BaNiIn (space group P21/m)
functional: r²SCAN+rVV10
enthalpy of formation: -0.30 eV atom⁻¹

Ni2AgAl3 (space group P3m1)
functional: GAM
remark: doubtful: it includes the strain energy of another functional's geometry
enthalpy of formation: -0.14 eV atom⁻¹

Sr2Ti2Sb2OF2 (space group I4/mmm)
functional: r2SCAN meta-GGA
enthalpy of formation: -2.48 eV atom⁻¹

CdIn2NpCl8 (space group P2/m)
functional: r²SCAN+U
enthalpy of formation: -1.50 eV atom⁻¹

ScAg2Au (space group I-4m2)
functional: r2SCAN meta-GGA
enthalpy of formation: -0.39 eV atom⁻¹

Sr2YFeO6 (space group Fm-3m)
functional: LAK
remark: not the ground state
enthalpy of formation: -2.75 eV atom⁻¹

LiVS2 (space group P63mc)
functional: r²SCAN+rVV10
enthalpy of formation: -1.37 eV atom⁻¹

ordered Cd0.2Hg0.4Zn0.4Te (space group R3m)
functional: r²SCAN+SOC
remark: doubtful: it includes the strain energy of another functional's geometry
enthalpy of formation: -0.40 eV atom⁻¹